When D03 TaW$_{3}$ is calculated with DFT (r2SCAN), the 400–700 nm absorption cross section per volume of a sphere in water in the small-particle limit is 12 μm²/μm³ and the 700–1350 nm absorption cross section per volume of a sphere in water in the small-particle limit is 4.4 μm²/μm³.
We ran DFT (r2SCAN) on intermetallic ZrAg$_{3}$ (Pmmn) and found that its 400–700 nm absorption cross section per volume of a sphere in water in the small-particle limit is 21 μm²/μm³ and its 700–1350 nm absorption cross section per volume of a sphere in water in the small-particle limit is 5.5 μm²/μm³.
When titanium vanadium phosphide (TiVP) (Pnma) is calculated with DFT (r2SCAN), the 400–700 nm absorption cross section per volume of a sphere in water in the small-particle limit is 13 μm²/μm³ and the 700–1350 nm absorption cross section per volume of a sphere in water in the small-particle limit is 4.5 μm²/μm³.
When strontium antimonide (SrSb) (P6$_{3}$/mmc) is calculated with r²SCAN+rVV10, the 400–700 nm absorption cross section per volume of a sphere in water in the small-particle limit is 23 μm²/μm³ and the 700–1350 nm absorption cross section per volume of a sphere in water in the small-particle limit is 0.76 μm²/μm³.